Compound; Space group; System; Functional; Remark; Result
β-Si₃N₄; P6₃/m, hexagonal; boron atom occupying a silicon lattice site; hybrid DFT (HSE06); -; "ZPL energy for electron capture by the 0 charge state 4.93 eV; relaxation energy E_rel (electron capture, initial charge 0) 0.89 eV; mean energy of the phonons coupled to electron capture by a center of charge 0 93 meV; lower bound on the Huang–Rhys factor S for electron capture in charge state 0 9.6; classical NMP barrier (e⁻ capture, initial charge state 0) 4.55 eV; PL peak position for radiative electron capture by the 0 charge state 4.04 eV"
monoclinic P2 Pt1 S6; C2, monoclinic; at 300 K; r²SCAN+rVV10; -; "cutoff frequency for 50% of the phonon heat transport in 100 nm grains 57 cm^-1; cutoff frequency for 90% of the phonon heat transport in 100 nm grains 108 cm^-1"
Ti4ZnInP2; P-6m2; -; MACE-MPA-0 (machine-learned potential); without LO-TO splitting; highest Γ-point phonon frequency 397 cm^-1
NiAs-type FeSb; P6₃/mmc, hexagonal; -; DFT (r2SCAN); -; volume 18.5 Å^3/atom
monoclinic C₄H₆N₈S₂; P2₁/c, monoclinic; electron self-trapping; r²SCAN+rVV10; -; "polaron binding energy 1.28 eV; trap level below the conduction band edge 2.53 eV; strain energy of the distorted lattice 1.25 eV; activation energy for hopping 0.60 eV"
orthorhombic Al2 Ba3 F12; Pnnm, orthorhombic; oxygen atom occupying a fluorine lattice site, site 4f at 0 0.5 0.37, in the growth that favours it most; r²SCAN with HSE06 band edges; -; defect formation energy at mid-gap 0.19 eV
orthorhombic Cu3 Pd13; Amm2, orthorhombic; platinum atom occupying a palladium lattice site (site 3 of 7), 1 in 26; DFT (PBEsol); -; substitution energy E_sub -0.14 eV
triclinic Mn2 S4 Y1; P-1, triclinic; -; DFT (r2SCAN); -; "m*h (18° off [011]) 4.7 m_e; m*h (24° off [1−10]) 10 m_e; m*h (26° off [11−1]) 13 m_e"
orthorhombic Ga1 Mo1 Ni1; Imma, orthorhombic; -; DFT (r2SCAN); -; "principal EFG component Vzz at the Mo site 2.92 ×10²¹ V/m²; Mo quadrupolar asymmetry parameter ηQ 0.03; magnitude of CQ(Mo) 1.55 MHz; highest Mo NQR frequency 0.466 MHz; principal EFG component Vzz at the Ni site -2.57 ×10²¹ V/m²; Ni quadrupolar asymmetry parameter ηQ 0.28"
perovskite-type RbTaO₃; -; -; DFT (r2SCAN); -; formation energy -2.83 eV/atom
tetragonal Cu2 La1 Lu1 O2 Te2; P4mm, tetragonal; on the lattice of LaLuCu2O2Se2; MACE-MPA-0+D3(BJ) (machine-learned potential); -; lowest zone-center optical phonon frequency (negative if imaginary) 54.62 cm^-1
orthorhombic Cs2 P4 Sn1 Zn3; Ibam, orthorhombic; -; r²SCAN+rVV10; -; formation energy -0.44 eV/atom